film of Rb₂PtCl₆(110) on SnO₂(110); r²SCAN+rVV10; work of separation: 0.388 J/m²; shortest distance across: 2.42 Å; interface dipole: 0.0242 eV
Cs2Ag3Br5 (space group C2/m); r²SCAN+SOC; valence spin splitting: 0.00 meV; valence spin splitting coefficient α: 0.00 eV Å; conduction spin splitting: 0.00 meV; conduction spin splitting coefficient α: 0.00 eV Å